| Formula | Symmetry | Method | Result |
|---|---|---|---|
| monoclinic Zr8FeGa2 | C2/m | r2SCAN | magnetic moment 0.08 μB per formula unit |
| rutile chromium dioxide | - | revPBE | magnetic moment 2.00 μB/formula unit |